Simulation summary

PBE+D3(BJ) run on ζ-Nb₄C₃ finished: conventional cell volume (hexagonal axes) = 256.0 Å³, number of formula units Z = 3
DFT-r2SCAN run on CaZn₂P₂ [#164] finished: cell volume V (5 atoms) = 95.00 Å³
DFT-r2SCAN run on MgRh₂Pb [#51] finished: cell volume V (Z = 2) = 133.4 Å³
DFT-PBEsol run on trigonal Te [P3221] finished: cell volume V = 96.15 Å³, number of atoms in the cell = 3
DFT-r2SCAN run on CaSn₂Bi₂ [#166] finished: unit cell volume (hexagonal axes, Z = 3) = 489.7 Å³
r²SCAN+rVV10 run on NaPbInTe₃ [#11] finished: unit-cell volume = 448.1 Å³, number of formula units Z = 2
EAM (force field) run on Fe2Au6Cu [C2/m] finished: unit cell volume = 272.9 Å³, number of atoms in the cell = 18, volume per atom = 15.16 Å³
Stillinger-Weber (force field) run on ZnCd₅Se₆ [#5] finished: unit-cell volume = 619.8 Å³, number of formula units Z = 2
r²SCAN+rVV10 run on C₁₃H₁₄Cl₂F₆N₃P [#2] finished: unit-cell volume = 786.2 Å³, number of formula units Z = 2
revPBE run on orthorhombic lithium copper vanadate (remark: it relaxed far from the starting structure) finished: volume of the conventional unit cell (28 atoms) = 357.8 Å³
r²SCAN+rVV10 run on MoPt5 [Cmmm] finished: conventional cell volume = 181.1 Å³, number of atoms in the cell = 12
MACE-MPA-0 (machine-learned potential) run on TaCu₅ [#189] finished: cell volume V (Z = 1) = 77.82 Å³, volume per atom = 12.97 Å³
DFT-HSE06 run on RbScSbH [#156] finished: unit-cell volume = 126.8 Å³, number of atoms in the cell = 4
DFT-r2SCAN run on Ca₂PtSi [#63] finished: unit cell volume (Z = 4) = 349.8 Å³
DFT-PBEsol run on Cs6CoZnCl10 [I-42m] finished: cell volume V = 1192 Å³, number of formula units Z = 2
DFT-r2SCAN run on Cs2RbTlCl4 [I4/mmm] finished: unit-cell volume (16 atoms) = 624.4 Å³, volume per atom = 39.03 Å³
r²SCAN+D3(BJ) run on Zr₃RuCd₂ [#123] finished: volume of the unit cell = 119.0 Å³, number of formula units Z = 1
DFT-r2SCAN run on VHfZrNbO₈ [#82] finished: unit-cell volume = 259.0 Å³, number of atoms in the cell = 24
DFT-r2SCAN run on Sr₂SbBr [#166] finished: volume of the conventional unit cell (hexagonal axes) = 444.0 Å³, number of formula units Z = 3
DFT-PBEsol run on Co₂NiPtCu₆ [#6] finished: unit cell volume = 115.0 Å³, number of atoms in the cell = 10
DFT-r2SCAN run on ZrMn₅P₃ [#11] finished: volume of the unit cell (Z = 2) = 237.1 Å³, volume per atom = 13.17 Å³
DFT-r2SCAN run on iron trigallide [#136] finished: cell volume V (Z = 4) = 248.5 Å³
DFT (LDA) run on MoNi₇ [#225] (remark: doubtful) finished: cell volume V (32 atoms) = 340.4 Å³
HISS run on FrK₂TaO₄ [#121] finished: unit-cell volume (16 atoms) = 352.9 Å³
DFT-r2SCAN run on Li8Hg3S7 [C2/m] finished: volume of the conventional unit cell = 686.2 Å³, number of atoms in the cell = 36
DFT-HSE06 run on YRhSi [#129] finished: conventional cell volume (6 atoms) = 112.5 Å³
r²SCAN+rVV10 run on beta-dipotassium ditelluride finished: unit-cell volume = 324.9 Å³, number of atoms in the cell = 8
DFT-r2SCAN run on PtSiS [#7] finished: cell volume V (24 atoms) = 398.2 Å³
PET-OMat-S (machine-learned potential) run on Fe₄Pt₄Pd₂MnNi₅ [#10] finished: unit cell volume (Z = 1) = 211.7 Å³
DFT-r2SCAN run on Cr₄InGeC₂ [#187] finished: volume of the unit cell = 102.1 Å³, number of atoms in the cell = 8, volume per atom = 12.76 Å³
r²SCAN+U run on manganous ferrite [#160] finished: unit-cell volume (hexagonal axes) = 463.7 Å³, number of atoms in the cell = 42
MS-PBEl run on Pt₂CuAl₂ [#156] finished: volume of the unit cell (Z = 1) = 77.83 Å³